Simulation summary

We ran r2SCAN with HSE06 band edges on a silicon-for-boron substitution (Si_B) in Ca₄LaO(BO₃)₃ (space group Cm) (Wyckoff site 4b, x = 0.31, y = 0.2, z = 0.76, growth conditions minimizing the defect formation energy) and found that its defect formation energy at mid-gap is 0.74 eV. We ran r2SCAN with HSE06 band edges on a vacant oxygen site (Va_O) in scheelite-type YVO₄ (at the chemical potential limit most favorable to the defect) and found that its defect formation energy at mid-gap is -0.19 eV. When Zn vacancy in ZnPt3O6 (space group Cmmm) (in equilibrium with the phases into which the crystal would decompose) is calculated with r2SCAN with HSE06 band edges (remark: further charges may be stable), the defect formation energy at mid-gap is 1.15 eV. We ran r2SCAN with HSE06 band edges on an aluminum-for-beryllium substitution (Al_Be) in wurtzite BeTe (at the chemical potential limit most favorable to the defect) (remark: further charges may be stable) and found that its defect formation energy at mid-gap is 0.91 eV. We ran r2SCAN with HSE06 band edges on an oxygen interstitial (Oᵢ) in Sr₃Ga₂O₆ (space group I4/mmm) (at the chemical potential limit most favorable to the defect) (remark: further charges may be stable) and found that its defect formation energy at mid-gap is 0.35 eV. When a nitrogen-for-oxygen substitution (N_O) in Ca₅Ge₃O₁₁ (space group P1̄) (2i, frac. coords. 0.37 0.34 0.42, growth conditions minimizing the defect's E_form) is calculated with r2SCAN with HSE06 band edges, the defect formation energy at mid-gap is 2.11 eV. When an aluminum-for-boron substitution (Al_B) in B₂O₃-II (at the chemical potential limit most favorable to the defect) is calculated with r2SCAN with HSE06 band edges, the defect formation energy at mid-gap is 1.69 eV. When Cu vacancy in Cu2MoSe4 (space group P-42m) (in the growth that favours it most) is calculated with r2SCAN+rVV10 with HSE06 band edges, the defect formation energy at mid-gap is 0.96 eV. When a nickel-for-titanium substitution (Ni_Ti) in tetragonal BaTiO₃ (at the chemical potential limit most favorable to the defect) is calculated with r2SCAN with HSE06 band edges (remark: further charges may be stable; By its imaginary polar vibration the perfect crystal would distort at 0 K, and these numbers are for the undistorted form), the defect formation energy at mid-gap is 0.09 eV. When a chlorine-for-oxygen substitution (Cl_O) in quartz-type BAsO₄ (space group P3₁21) (6c position, (x, y, z) = (0.13, 0.72, 0.29), growth chemical potentials minimizing the defect's E_form) is calculated with r2SCAN with HSE06 band edges, the defect formation energy at mid-gap is 3.08 eV. We ran r2SCAN with HSE06 band edges on Li on Cd's site in CdZnS2 (space group P-4m2) (in the growth that favours it most) and found that its defect formation energy at mid-gap is 0.12 eV. When interstitial hydrogen (Hᵢ) in Ca₂Al₂Sn₂O₉ (space group Pbcn) (at the chemical potential limit most favorable to the defect) is calculated with r2SCAN with HSE06 band edges (remark: further charges may be stable), the defect formation energy at mid-gap is 0.18 eV.